DFT results

1. C4H21NO6 (P21/m, No. 11), at 1 GPa: TASK (remark: doubtful) hole conductivity effective mass (directional harmonic mean) 5.225 m_0
2. C14H16Cl2N2O6 (P-1, No. 2), +2.4% biaxial strain in the (100) plane, other dimensions held: rVV10 (remark: doubtful: the result may have an error that comes from the set-up or the analysis) hole conductivity effective mass (directional harmonic mean) 4.248 m_0
3. BeCd3SeTe3 (Amm2): DFT-PBEsol hole conductivity effective mass (directional harmonic mean) 0.195 m_0
4. Cl5NbSTl2 (I4mm, No. 107): DFT-r2SCAN hole conductivity effective mass (directional harmonic mean) 0.784 m_0
5. Li2TlNO4 (I-42m): DFT-r2SCAN (remark: doubtful) hole conductivity effective mass (directional harmonic mean) 0.687 m_0
6. Kr (Fm-3m, No. 225): rVV10 (remark: doubtful) hole conductivity effective mass (directional harmonic mean) 1.620 m_0
7. HI2K (I4/mcm, No. 140): vdW-DF3-opt1 hole conductivity effective mass (directional harmonic mean) 0.706 m_0, Hill-averaged shear modulus GH 6.86 GPa, E_Hill 17.66 GPa, single-crystal elastic constant C11 28.05 GPa, single-crystal elastic constant C12 14.05 GPa
8. Al3As2In3P4 (P3m1, No. 156), +3% biaxial strain in the (0001) plane, other dimensions held: DFT-r2SCAN hole conductivity effective mass (directional harmonic mean) 0.261 m_0, E_strain 22.48 meV per atom, mean biaxial stress (tension positive) 4.735 GPa
9. rhombohedral perovskite AlLaO3, +3% shear strain between [0001] and [11-20]: vdW-DF2 hole conductivity effective mass (directional harmonic mean) 1.484 m_0
10. GaIn2N3 (Imm2): TASK hole conductivity effective mass (directional harmonic mean) 0.227 m_0, optical transition energy (median) 6.591 eV
11. BeSeTe2Zn2 (P3m1, No. 156): DFT-r2SCAN hole conductivity effective mass (directional harmonic mean) 0.279 m_0
12. perovskite F3KZn, +2.4% biaxial strain in the (110) plane, other dimensions held: WC (remark: doubtful) hole conductivity effective mass (directional harmonic mean) 1.151 m_0
13. Sn2BiNbO6 (R3), +4.5% uniaxial strain along [11-20]: rev-vdW-DF2 hole conductivity effective mass (directional harmonic mean) 0.719 m_0, E_strain 11.14 meV per atom, uniaxial stress (+ tensile, − compressive) 4.493 GPa
14. Cu2GaAlO4 (P-3m1), +1.6% biaxial strain in the (0001) plane, other dimensions held: revTPSS (remark: doubtful) hole conductivity effective mass (directional harmonic mean) 4.200 m_0
15. Au3NbTe4 (P-43m): HLE17 hole conductivity effective mass (directional harmonic mean) 0.429 m_0
16. hexagonal HgO, -1.5% biaxial strain in the (10-10) plane: HSE06+D3 (remark: doubtful) hole conductivity effective mass (directional harmonic mean) 1.462 m_0
17. C2N2Se2Sn (P-1, No. 2), at 3 GPa: vdW-DF (remark: doubtful) hole conductivity effective mass (directional harmonic mean) 0.797 m_0
18. potassium lithium cadmium sulfide (KLiCdS2) (P3m1, No. 156): PBEsol+D3(BJ) hole conductivity effective mass (directional harmonic mean) 0.624 m_0
19. Ba2MgS2I2 (I4/mmm): LAK hole conductivity effective mass (directional harmonic mean) 0.925 m_0
20. SrMgSe2 (R-3m): TASK hole conductivity effective mass (directional harmonic mean) 0.487 m_0
21. lithium cadmium aluminum telluride (LiCdAlTe3) (Cm, No. 8): DFT (LDA) (remark: doubtful) hole conductivity effective mass (directional harmonic mean) 0.369 m_0
22. K-Ba-Bi compound KBaBi (F-43m, No. 216): DFT-HSE06 (remark: doubtful) hole conductivity effective mass (directional harmonic mean) 1.036 m_0
23. aluminum niobium vanadium oxide (Al2NbVO8) (Pmma, No. 51), +1.2% biaxial strain in the (001) plane: DFT-PBEsol hole conductivity effective mass (directional harmonic mean) 1.525 m_0
24. CaO8P2Ti (C2/m, No. 12): DFT-PBEsol (remark: doubtful) hole conductivity effective mass (directional harmonic mean) 3.433 m_0